Computed values

According to r2SCAN, Al3 As1 In3 P5 (Cm, #8) (keeping the In3Al3P5Sb lattice) has a softest optical mode frequency at q = 0 (negative if unstable) of 61.93 cm^-1.